Bi2Sn5S8 in P-3m1, electrons
functional: r2SCAN+SOC
remark: The undoped crystal's own electrons and holes change the coefficient by 10 μV/K or more up to 10²⁰ per cm³ at 300 K, up to 10²⁰ at 600 K and up to 10²⁰ at 900 K, and the second set's often at heavier doping and lower temperature too. Those values, of which some even have their sign reversed, hang on the overlap, and on giving electrons and holes the same relaxation time. r2SCAN can close a real gap. HSE06 gives these bands no gap
Seebeck coefficient S at T = 900 K and doping concentration 1e+18 cm⁻³: 45 uV/K
Seebeck coefficient S at T = 900 K and doping concentration 1e+19 cm⁻³: 44 uV/K
Seebeck coefficient S at T = 900 K and doping concentration 1e+20 cm⁻³: 27 uV/K
Seebeck coefficient S at T = 900 K and doping concentration 1e+21 cm⁻³: -68 uV/K

ZnSrOSe in P6$_{3}$mc, no. 186, conduction-band electrons
functional: r2SCAN+SOC
Seebeck coefficient S at T = 900 K and doping concentration 1e+18 cm⁻³: -454 uV/K
Seebeck coefficient S at T = 900 K and doping concentration 1e+19 cm⁻³: -261 uV/K
Seebeck coefficient S at T = 900 K and doping concentration 1e+20 cm⁻³: -107 uV/K